Simulation summary

At the HSEsol level, CoPtNi₂ (P4mm, no. 99) (remark: another spin order may be lower) shows a total magnetic moment of 3.99 μB per formula unit.

At the GGA-PBEsol level, Gd₃In₅O₁₂ (Ia-3d, no. 230) shows a magnetic moment of 21.0 μB per formula unit.

At the r²SCAN level, ZrPd₅Si (P4/mmm, no. 123) shows a magnetic moment of 0.00 μB per formula unit.

According to r²SCAN+U, colquiriite-type LiSrFeF₆ (remark: the magnetic order is undecided) has a total magnetic moment per formula unit of 0.00 μ_B.

According to r²SCAN, Sc₁₂Ni₆In (Im-3, no. 204) (remark: the magnetic order is undecided) has a total magnetic moment per formula unit of 2.25 μB.

At the r²SCAN level, ZrOS (P213) shows a magnetic moment per formula unit of 0.00 μB.

At the TPSS level, LiV2O5 (Pnma) (remark: other calculations of this phase find no net moment) shows a net moment per formula unit of 1.00 μB.

At the r²SCAN+rVV10 level, Pb3GeO5 (P21) shows a net moment of 0.00 μB/formula unit.

At the DFT-LDA level, FeCo₂Ni (P4/mmm, no. 123) shows a net moment per formula unit of 5.73 μB.

According to GGA-PBEsol, BaLa₂SnOS (P4/nmm, no. 129) has a total spin moment per formula unit of 0.00 μB.

According to HSE, NaAgSbAs (Pna2₁, no. 33) has a total spin moment of 0.00 μB per formula unit.

According to r²SCAN+SOC, Sc₅MnPd₄ (P4/mmm, no. 123) (remark: another spin order may be lower) has a magnetic moment of 3.22 μB/formula unit.

At the GGA-PBEsol level, Ti₂CrN (P-3m1, no. 164) shows a net magnetic moment of 0.00 μB/formula unit.

At the r²SCAN level, V₂Sb (P4/nmm, no. 129) (remark: the magnetic order is undecided) shows a net magnetic moment of 0.73 μB per formula unit.

According to r²SCAN, Sr6Ni2MnMo3O18 (P-1) has a total magnetic moment per formula unit of 0.00 μ_B.

According to r²SCAN, Sr3CaPd (Cm) has a magnetic moment of 0.00 μB per formula unit.

According to r²SCAN, ZrNb₂C₂ (R3m, no. 160) has a net moment per formula unit of 0.00 μB.

According to r²SCAN, Zn₇Ga₂₄O₄N₂₆ (Imm2, no. 44) has a magnetic moment of 0.00 μB per formula unit.

According to r²SCAN, AgRhS₂ (R3m, no. 160) has a total magnetic moment per formula unit of 0.00 μ_B.

At the r²SCAN level, Ca₂Ag₃Al₁₄ (R3m, no. 160) shows a magnetic moment of 0.00 μB per formula unit.

At the GGA-PBEsol level, ZnMn₂Se₄ (Fd-3m, no. 227) shows a total spin moment of 7.87 μB per formula unit.

At the r²SCAN level, CaIn (I4/mmm) shows a magnetic moment per formula unit of 0.00 μB.

According to r²SCAN+D4, Si₃I₃Br₄ (P-1, no. 2) has a total magnetic moment per formula unit of 0.00 μ_B.

At the r²SCAN+U level, Co3O3(OH) (Pm) (remark: the magnetic order is undecided) shows a total magnetic moment of 2.0 μB/formula unit.